Simulation summary

1. Ba₃Ge₂B₆O₁₆ [P1̄]: DFT-r2SCAN temperature derivative of the valence band maximum energy at room temperature without thermal expansion 0.63 meV/K, zero-point renormalization of the valence band maximum at fixed lattice parameters 499 meV, valence band edge shift at room temperature (fixed lattice) 625 meV
2. Ba₃Te₂Se [P3̄m1]: DFT-r2SCAN temperature derivative of the valence band maximum energy at room temperature without thermal expansion 0.30 meV/K, zero-point renormalization of the valence band maximum at fixed lattice parameters 49 meV, valence band edge shift at room temperature (fixed lattice) 118 meV
3. B3 aluminium arsenide: DFT-r2SCAN conduction band edge slope dE_c/dT at room temperature with fixed lattice parameters -0.16 meV/K, zero-point shift ΔE_CBM excluding lattice expansion -36 meV, electron–phonon renormalisation of the conduction band minimum at room temperature with fixed lattice parameters -66 meV